DFT results

We ran r2SCAN on half-Heusler SnNiZr [F-43m] and found that its E_coh is 5.26 eV/atom.
When CdP4 [P21/c] is calculated with r2SCAN, the E_coh is 3.07 eV/atom.